With r2SCAN, we obtain for Ca2Zn5Ga3 [Ibam] a formation energy of -0.37 eV atom⁻¹.